{"compound": "YRh on Ge(001)", "method": "r²SCAN with HSE06 band edges", "remark": "this method failed its lab check", "electron barrier [eV]": 0.35, "hole barrier [eV]": 0.31}
{"compound": "Ti4MoAl", "space_group": "P4/mmm", "method": "HSE06", "formation energy [eV/atom]": -0.1}